Simulation summary

Task: estimate the r2SCAN+rVV10 result for TaTe₂ (C2/m).
Answer: elastic constant (C46) 3.7 GPa